{"formula": "orthorhombic MnOF", "sg": "Imma, No. 74", "xc": "r²SCAN+U", "occupation n_3d per Mn atom": 4.9, "normalized first moment of the occupied Mn 3d projected density of states about the VBM [eV]": -2.93, "occupation n_2p per O atom": 5.0, "normalized first moment of the occupied O 2p projected density of states about the VBM [eV]": -2.65, "occupation n_2p per F atom": 5.7, "normalized first moment of the occupied F 2p projected density of states about the VBM [eV]": -3.99}